Calculated properties

| compound | space group | theory | minimum plasma frequency over all directions [eV] | ħω_p (largest principal component) [eV] | Fermi velocity (RMS average) [10⁵ m/s] | resistivity–mean free path product [10⁻¹⁶ Ω m²] | minimum ρλ over the transport axes [10⁻¹⁶ Ω m²] | ρλ figure of merit along the least favorable axis [10⁻¹⁶ Ω m²] |
|---|---|---|---|---|---|---|---|---|
| As2 Dy2 Ni1 | No. 194 | r²SCAN | 1.60 | 2.25 | 3.87 | 48.0 | 41.4 | 70.6 |
| B1 C2 Mo1 Ta2 | No. 63 | GGA-PBEsol | 3.09 | 5.72 | 5.71 | 12.8 | 10.4 | 23.9 |
| As1 Au2 Ba2 Si1 | No. 187 | r²SCAN | 0.33 | 3.86 | 4.30 | 29.1 | 19.7 | 620.6 |
| Ga2 Pt1 Yb1 | No. 63 | r²SCAN | 3.78 | 4.37 | 3.70 | 11.4 | 10.1 | 12.7 |
| Au5 Cd4 Na1 | No. 123 | r2SCAN+rVV10 | 5.54 | 8.20 | 12.28 | 11.4 | 9.5 | 19.5 |
| SrCu | Cmcm | r²SCAN | 3.47 | 5.16 | 5.97 | 16.8 | 12.6 | 24.7 |
| Ag2 Ba1 Cu1 Te3 | No. 12 | GGA-PBEsol | 0.70 | 4.08 | 10.67 | 51.0 | 34.7 | 443.7 |
| Ca2AuIn | P4/mmm | r²SCAN | 4.86 | 5.90 | 7.36 | 13.0 | 12.3 | 14.9 |